Computed values

According to r2SCAN+rVV10, In3AsSe3 [Cm] has an energy above hull of 18 meV/atom, a cohesive energy of 3.30 eV/atom and a density of 5.33 g/cm³. According to r2SCAN+U, Ca2NiPtO6 [P21/c] has a mean phonon frequency (Ca) of 210 cm-1, a mean phonon frequency (Ni) of 216 cm-1, a mean phonon frequency (Pt) of 183 cm-1 and a mean phonon frequency (O) of 397 cm-1. According to r2SCAN+U shifted to the HSE06 gap, NiP2TeO9 [Pnma, orthorhombic] has a refractive index at long wavelengths of 1.70, an electronic permittivity of 2.89, a refractive index at 589 nm of 1.73, a birefringence at long wavelengths of 0.048, a birefringence at 589 nm of 0.048 and a Abbe number of 35. According to r2SCAN+rVV10, Ba2TeSe [R-3m] has a mean phonon frequency (Ba) of 84 cm-1, a mean phonon frequency (Te) of 86 cm-1 and a mean phonon frequency (Se) of 104 cm-1. At the r²SCAN level, Hf2InAl [P4/mmm, tetragonal] shows an electrons per atom (filled shells, Al 3p) of 2.2 and a band centre from the Fermi level (filled shells, Al 3p) of -3.03 eV. At the HSE level, the F-B pair (F_i–B_Si) in 4H-silicon carbide [P6_3mc, hexagonal] (remark: B_Si–F_i can rearrange into a lower defect; at or just beyond a band edge in HSE06) shows a transition level above valence band (+1/0) of -0.02 eV and a transition level below conduction band (+1/0) of 3.16 eV. At the r2SCAN+U+rVV10 level, MoO2 (molybdenum dioxide) [R3m, rhombohedral] shows an elastic constant (C11) of 508 GPa, an elastic constant (C12) of 193 GPa, an elastic constant (C13) of 13.5 GPa, an elastic constant (C33) of 60.6 GPa, an elastic constant (C44) of 15.8 GPa and an elastic constant (C14) of 4.5 GPa. At the SevenNet-l3i5 (machine-learned potential) level, Cs2OsO2F4 [C2/m, monoclinic] (+1.2% uniaxial strain along [001]) shows an energy relative to the unstrained cell of 0.132 meV/atom and a uniaxial stress, positive in tension of 0.172 GPa. At the r2SCAN+rVV10 level, RbPbIrBr6 [P-31c, trigonal] shows a band centre from the valence band top (filled shells, Ir 5d) of -2.21 eV, an electrons per atom (filled shells, Br 4p) of 5.4 and a band centre from the valence band top (filled shells, Br 4p) of -2.61 eV. According to r²SCAN, a single As ↔ Ga site swap in Ga8As7P [F-43m, cubic] (charge: 0) has an energy to exchange two nearby atoms of 2.60 eV. According to r2SCAN+SOC, Ag2Se (silver selenide) [Pnma, orthorhombic] (remark: The undoped crystal's own electrons and holes change the coefficient by 10 μV/K or more up to 10¹⁹ per cm³ at 300 K, up to 10²⁰ at 600 K and up to 10²⁰ at 900 K, and the second set's often at heavier doping and lower temperature too. Those values hang on the gap, and on giving electrons and holes the same relaxation time. r2SCAN usually makes a gap too narrow. HSE06 gives these bands a gap of 0.28 eV) has a undoped Seebeck coefficient (c, 300 K) of 60 μV/K, a undoped Seebeck coefficient (c, 600 K) of 93 μV/K and a undoped Seebeck coefficient (c, 900 K) of 86 μV/K. At the r2SCAN with HSE06's shift level, amorphous Si0.67N0.33 (mass density 2.565 g cm⁻³) (remark: a learned potential made the glass; this method failed a lab check: refractive index) shows a refractive index at 633 nm of 3.371.